Simulation summary

crystal; symmetry; system; method; remark; result
BaLu2O4; Pnma, #62; O vacancy, Wyckoff 4c, x = 0.07, y = 0.25, z = 0.57; r²SCAN with HSE06 band edges; further charges may be stable; "E_ZPL (hole capture, initial charge +1) 2.95 eV; Franck–Condon relaxation energy on hole trapping by the +1 charge state 0.86 eV; average vibrational quantum for hole capture by a center of charge +1 44 meV; lower bound on the Huang–Rhys factor S for hole capture in charge state +1 19.4; classical hole capture barrier (q = +1) 1.28 eV; Eem (radiative h⁺ capture, initial charge +1) 2.09 eV"
CsCdAsSe3; P21/c, #14; Se vacancy, reduced coordinates (0.21, 0.11, 0.47), position 4e; r²SCAN+rVV10 with HSE06 band edges; further charges may be stable; "zero-phonon line (ZPL) for electron capture at q = +1 1.89 eV; relaxation energy E_rel (electron capture, initial charge +1) 0.71 eV; average phonon energy ⟨ħω⟩ for electron trapping at a defect of charge +1 13 meV; lower limit on the Huang–Rhys factor for electron capture by a center of charge +1 53.3; classical CC-diagram barrier to nonradiative electron trapping by a defect of charge +1 0.49 eV; peak photon energy emitted if electron capture by the +1 charge state is radiative 1.18 eV"
La2MoO6; I41/acd, #142; O vacancy, reduced coordinates (0.24, 0, 0.25), position 16e; r²SCAN with HSE06 band edges; further charges may be stable; "E_ZPL (hole capture, initial charge +1) 2.84 eV; Franck–Condon relaxation energy on hole trapping by the +1 charge state 0.88 eV; average vibrational quantum for hole capture by a center of charge +1 78 meV; lower bound on the Huang–Rhys factor S for hole capture in charge state +1 11.4; classical hole capture barrier (q = +1) 1.09 eV; Eem (radiative h⁺ capture, initial charge +1) 1.96 eV"
cuprite copper(I) oxide; -; Mn replacing Cu; DFT-HSE06; further charges may be stable; "E_ZPL (hole capture, initial charge 0) 1.37 eV; Franck–Condon relaxation energy on hole trapping by the 0 charge state 0.11 eV; average vibrational quantum for hole capture by a center of charge 0 40 meV; classical hole capture barrier (q = 0) 3.62 eV; Eem (radiative h⁺ capture, initial charge 0) 1.26 eV; emission linewidth at 300 K for hole capture by the 0 charge state 0.19 eV"
CaB4S7; Pmn21, #31; S on the B site, 4b position, fractional coordinates 0.12, 0.67, 0.37; r²SCAN with HSE06 band edges; further charges may be stable; "zero-phonon line (ZPL) for electron capture at q = 0 2.13 eV; relaxation energy E_rel (electron capture, initial charge 0) 0.72 eV; average phonon energy ⟨ħω⟩ for electron trapping at a defect of charge 0 38 meV; lower limit on the Huang–Rhys factor for electron capture by a center of charge 0 19.0; classical CC-diagram barrier to nonradiative electron trapping by a defect of charge 0 0.68 eV; peak photon energy emitted if electron capture by the 0 charge state is radiative 1.40 eV"
Sc2WO6; P42/mnm, #136; C replacing O, on the 8j site with fractional coordinates 0.31, 0.31, 0.35; r²SCAN with HSE06 band edges; further charges may be stable; E_ZPL (hole capture, initial charge -2) 2.27 eV
Li7NbO6; R3; V on Li's site, site 9b at 0.01 0.39 0.46; r²SCAN with HSE06 band edges; The perfect crystal gains by a distortion that a defect or a carrier set off in another calculation, so it is probably unstable at 0 K, and these numbers are for the undistorted form; "zero-phonon line (ZPL) for electron capture at q = +3 2.92 eV; relaxation energy E_rel (electron capture, initial charge +3) 1.35 eV; average phonon energy ⟨ħω⟩ for electron trapping at a defect of charge +3 65 meV; emission linewidth at 300 K for electron capture by the +3 charge state 0.76 eV"
SrCa2P2; P-3m1, #164; Mn replacing Ca; r²SCAN+rVV10 with HSE06 band edges; -; "zero-phonon line (ZPL) for electron capture at q = +1 2.01 eV; relaxation energy E_rel (electron capture, initial charge +1) 0.32 eV; average phonon energy ⟨ħω⟩ for electron trapping at a defect of charge +1 26 meV; peak photon energy emitted if electron capture by the +1 charge state is radiative 1.69 eV"
ordered Cd0.25Zn0.75S; P-43m, #215; Cd vacancy; r²SCAN with HSE06 band edges; further charges may be stable; "zero-phonon line (ZPL) for electron capture at q = -1 1.65 eV; relaxation energy E_rel (electron capture, initial charge -1) 0.48 eV; average phonon energy ⟨ħω⟩ for electron trapping at a defect of charge -1 23 meV; lower limit on the Huang–Rhys factor for electron capture by a center of charge -1 20.9; classical CC-diagram barrier to nonradiative electron trapping by a defect of charge -1 0.71 eV; peak photon energy emitted if electron capture by the -1 charge state is radiative 1.17 eV"
monoclinic strontium orthosilicate; -; Fe replacing Sr, reduced coordinates (0.31, 0.16, 0.08), position 4e; DFT-HSE06; -; "E_ZPL (hole capture, initial charge -1) 4.45 eV; Franck–Condon relaxation energy on hole trapping by the -1 charge state 1.39 eV; average vibrational quantum for hole capture by a center of charge -1 56 meV; classical hole capture barrier (q = -1) 1.69 eV; Eem (radiative h⁺ capture, initial charge -1) 3.06 eV; emission linewidth at 300 K for hole capture by the -1 charge state 0.74 eV"
BaGaSnH; P3m1, #156; B replacing Sn; r²SCAN with HSE06 band edges; -; "zero-phonon line (ZPL) for electron capture at q = 0 0.59 eV; relaxation energy E_rel (electron capture, initial charge 0) 0.24 eV; average phonon energy ⟨ħω⟩ for electron trapping at a defect of charge 0 76 meV; classical CC-diagram barrier to nonradiative electron trapping by a defect of charge 0 0.13 eV; peak photon energy emitted if electron capture by the 0 charge state is radiative 0.35 eV; emission linewidth at 300 K for electron capture by the 0 charge state 0.33 eV"
Er3CuSnS7; P63, #173; Mg replacing Er; r²SCAN with HSE06 band edges; further charges may be stable; "zero-phonon line (ZPL) for electron capture at q = 0 1.83 eV; relaxation energy E_rel (electron capture, initial charge 0) 0.38 eV; average phonon energy ⟨ħω⟩ for electron trapping at a defect of charge 0 25 meV; lower limit on the Huang–Rhys factor for electron capture by a center of charge 0 15.0; classical CC-diagram barrier to nonradiative electron trapping by a defect of charge 0 1.41 eV; peak photon energy emitted if electron capture by the 0 charge state is radiative 1.45 eV"
titanite-type CaAlSiO4F; -; Al vacancy; r²SCAN with HSE06 band edges; further charges may be stable; "zero-phonon line (ZPL) for electron capture at q = -2 4.00 eV; relaxation energy E_rel (electron capture, initial charge -2) 1.39 eV; average phonon energy ⟨ħω⟩ for electron trapping at a defect of charge -2 71 meV; lower limit on the Huang–Rhys factor for electron capture by a center of charge -2 19.5; classical CC-diagram barrier to nonradiative electron trapping by a defect of charge -2 1.22 eV; peak photon energy emitted if electron capture by the -2 charge state is radiative 2.61 eV"
Ba2InO3F; P4/nmm, #129; O vacancy, 4f position, fractional coordinates 0.75, 0.25, 0.26; r²SCAN with HSE06 band edges; further charges may be stable; "E_ZPL (hole capture, initial charge +1) 1.85 eV; Franck–Condon relaxation energy on hole trapping by the +1 charge state 1.04 eV; average vibrational quantum for hole capture by a center of charge +1 42 meV; lower bound on the Huang–Rhys factor S for hole capture in charge state +1 24.5; classical hole capture barrier (q = +1) 0.16 eV; Eem (radiative h⁺ capture, initial charge +1) 0.81 eV"
beta-tellurium dioxide; -; interstitial Cu; r²SCAN+rVV10 with HSE06 band edges; further charges may be stable; "zero-phonon line (ZPL) for electron capture at q = +2 1.97 eV; relaxation energy E_rel (electron capture, initial charge +2) 1.09 eV; average phonon energy ⟨ħω⟩ for electron trapping at a defect of charge +2 41 meV; peak photon energy emitted if electron capture by the +2 charge state is radiative 0.87 eV; emission linewidth at 300 K for electron capture by the +2 charge state 0.61 eV"
ordered BaSe0.25S0.75; Cmmm, #65; vanadium replacing Ba, on the 4j site with fractional coordinates 0, 0.25, 0.5; r²SCAN+rVV10 with HSE06 band edges; -; "E_ZPL (hole capture, initial charge 0) 1.75 eV; Franck–Condon relaxation energy on hole trapping by the 0 charge state 0.92 eV; average vibrational quantum for hole capture by a center of charge 0 22 meV; lower bound on the Huang–Rhys factor S for hole capture in charge state 0 41.7; classical hole capture barrier (q = 0) 0.19 eV; Eem (radiative h⁺ capture, initial charge 0) 0.83 eV"
scheelite-type yttrium orthovanadate; I41/a, #88; Mg replacing Y; r²SCAN with HSE06 band edges; further charges may be stable; "zero-phonon line (ZPL) for electron capture at q = 0 3.65 eV; relaxation energy E_rel (electron capture, initial charge 0) 0.97 eV; average phonon energy ⟨ħω⟩ for electron trapping at a defect of charge 0 70 meV; lower limit on the Huang–Rhys factor for electron capture by a center of charge 0 13.8; classical CC-diagram barrier to nonradiative electron trapping by a defect of charge 0 1.85 eV; peak photon energy emitted if electron capture by the 0 charge state is radiative 2.68 eV"
double perovskite Cs2NaErCl6; -; Cs on the Na site; r²SCAN+rVV10 with HSE06 band edges; further charges may be stable; "zero-phonon line (ZPL) for electron capture at q = +1 4.93 eV; relaxation energy E_rel (electron capture, initial charge +1) 1.62 eV; average phonon energy ⟨ħω⟩ for electron trapping at a defect of charge +1 32 meV; lower limit on the Huang–Rhys factor for electron capture by a center of charge +1 50.1; classical CC-diagram barrier to nonradiative electron trapping by a defect of charge +1 1.69 eV; peak photon energy emitted if electron capture by the +1 charge state is radiative 3.31 eV"
ZrGe2O6; C2/c; Ge on Zr's site; r²SCAN with HSE06 band edges; -; "E_ZPL (hole capture, initial charge -2) 4.75 eV; Franck–Condon relaxation energy on hole trapping by the -2 charge state 1.26 eV; average vibrational quantum for hole capture by a center of charge -2 60 meV; lower bound on the Huang–Rhys factor S for hole capture in charge state -2 21.0; classical hole capture barrier (q = -2) 2.41 eV; Eem (radiative h⁺ capture, initial charge -2) 3.49 eV"
indium antimonate (InSbO4); P21/c, #14; In on the Sb site; r²SCAN with HSE06 band edges; further charges may be stable; "zero-phonon line (ZPL) for electron capture at q = -1 1.09 eV; relaxation energy E_rel (electron capture, initial charge -1) 1.06 eV; average phonon energy ⟨ħω⟩ for electron trapping at a defect of charge -1 46 meV; lower limit on the Huang–Rhys factor for electron capture by a center of charge -1 23.1; classical CC-diagram barrier to nonradiative electron trapping by a defect of charge -1 0.00 eV"
Zn4BeS5; I-4m2, #119; interstitial S; r²SCAN with HSE06 band edges; -; "zero-phonon line (ZPL) for electron capture at q = +1 2.64 eV; relaxation energy E_rel (electron capture, initial charge +1) 0.50 eV; peak photon energy emitted if electron capture by the +1 charge state is radiative 2.13 eV; emission linewidth at 300 K for electron capture by the +1 charge state 0.43 eV"
Lu3B5O12; Pmna, #53; C replacing O, 4g (0.25, 0.66, 0.25); r²SCAN with HSE06 band edges; further charges may be stable; "zero-phonon line (ZPL) for electron capture at q = 0 4.47 eV; relaxation energy E_rel (electron capture, initial charge 0) 1.60 eV; average phonon energy ⟨ħω⟩ for electron trapping at a defect of charge 0 85 meV; lower limit on the Huang–Rhys factor for electron capture by a center of charge 0 18.8; peak photon energy emitted if electron capture by the 0 charge state is radiative 2.88 eV"
AgGa3As2Se2; P-4m2, #115; Mn replacing Ga, 2f position, fractional coordinates 0.5, 0.5, 0.26; r²SCAN with HSE06 band edges; -; "zero-phonon line (ZPL) for electron capture at q = 0 0.65 eV; relaxation energy E_rel (electron capture, initial charge 0) 0.11 eV; peak photon energy emitted if electron capture by the 0 charge state is radiative 0.54 eV; emission linewidth at 300 K for electron capture by the 0 charge state 0.18 eV"
Na3Tm2InSe6; C2/m, #12; In vacancy; r²SCAN+rVV10 with HSE06 band edges; further charges may be stable; "zero-phonon line (ZPL) for electron capture at q = -2 0.98 eV; relaxation energy E_rel (electron capture, initial charge -2) 0.42 eV; average phonon energy ⟨ħω⟩ for electron trapping at a defect of charge -2 19 meV; lower limit on the Huang–Rhys factor for electron capture by a center of charge -2 21.8; classical CC-diagram barrier to nonradiative electron trapping by a defect of charge -2 0.19 eV; peak photon energy emitted if electron capture by the -2 charge state is radiative 0.56 eV"
ordered Ba0.5Ca0.5Ga2O4; Imm2, #44; Ga on the Ca site; r²SCAN with HSE06 band edges; -; "E_ZPL (hole capture, initial charge -1) 3.85 eV; Franck–Condon relaxation energy on hole trapping by the -1 charge state 1.07 eV; average vibrational quantum for hole capture by a center of charge -1 49 meV; lower bound on the Huang–Rhys factor S for hole capture in charge state -1 22.0; Eem (radiative h⁺ capture, initial charge -1) 2.78 eV"
Ta3N5; Cmcm; interstitial N; DD-RSH-CAM; -; "E_ZPL (hole capture, initial charge 0) 1.28 eV; Franck–Condon relaxation energy on hole trapping by the 0 charge state 1.14 eV; average vibrational quantum for hole capture by a center of charge 0 66 meV; lower bound on the Huang–Rhys factor S for hole capture in charge state 0 17.2; classical hole capture barrier (q = 0) 0.00 eV"
calcium metagermanate perovskite; Pnma, #62; Li replacing Ca; r²SCAN with HSE06 band edges; -; "zero-phonon line (ZPL) for electron capture at q = 0 2.98 eV; relaxation energy E_rel (electron capture, initial charge 0) 1.02 eV; average phonon energy ⟨ħω⟩ for electron trapping at a defect of charge 0 61 meV; lower limit on the Huang–Rhys factor for electron capture by a center of charge 0 16.9; classical CC-diagram barrier to nonradiative electron trapping by a defect of charge 0 0.94 eV; peak photon energy emitted if electron capture by the 0 charge state is radiative 1.96 eV"
ordered Hf0.75Ti0.25O2; P-1, #2; interstitial H; DFT-HSE06; -; "E_ZPL (hole capture, initial charge 0) 3.47 eV; Franck–Condon relaxation energy on hole trapping by the 0 charge state 1.12 eV; Eem (radiative h⁺ capture, initial charge 0) 2.35 eV; emission linewidth at 300 K for hole capture by the 0 charge state 0.70 eV"
vanadium(V) oxide (V2O5); Cc, #9; vanadium vacancy, at (0, 0.13, 0), Wyckoff 4a; r²SCAN with HSE06 band edges; -; "zero-phonon line (ZPL) for electron capture at q = +3 1.56 eV; relaxation energy E_rel (electron capture, initial charge +3) 0.83 eV; classical CC-diagram barrier to nonradiative electron trapping by a defect of charge +3 0.16 eV; peak photon energy emitted if electron capture by the +3 charge state is radiative 0.74 eV"
MgGa2Se2S2; R-3m, #166; N replacing Se; r²SCAN+rVV10 with HSE06 band edges; -; "zero-phonon line (ZPL) for electron capture at q = 0 1.76 eV; relaxation energy E_rel (electron capture, initial charge 0) 0.57 eV; average phonon energy ⟨ħω⟩ for electron trapping at a defect of charge 0 33 meV; lower limit on the Huang–Rhys factor for electron capture by a center of charge 0 17.3; classical CC-diagram barrier to nonradiative electron trapping by a defect of charge 0 0.63 eV; peak photon energy emitted if electron capture by the 0 charge state is radiative 1.19 eV"
fresnoite (Ba2TiSi2O8); -; interstitial O; r²SCAN with HSE06 band edges; -; "zero-phonon line (ZPL) for electron capture at q = +2 3.91 eV; relaxation energy E_rel (electron capture, initial charge +2) 1.50 eV; average phonon energy ⟨ħω⟩ for electron trapping at a defect of charge +2 103 meV; peak photon energy emitted if electron capture by the +2 charge state is radiative 2.41 eV; emission linewidth at 300 K for electron capture by the +2 charge state 0.94 eV"
indium titanate (In2TiO5); Pnma, #62; interstitial Ti; r²SCAN with HSE06 band edges; further charges may be stable; "E_ZPL (hole capture, initial charge +3) 2.93 eV; Franck–Condon relaxation energy on hole trapping by the +3 charge state 0.95 eV; average vibrational quantum for hole capture by a center of charge +3 68 meV; lower bound on the Huang–Rhys factor S for hole capture in charge state +3 14.0; classical hole capture barrier (q = +3) 1.03 eV; Eem (radiative h⁺ capture, initial charge +3) 1.98 eV"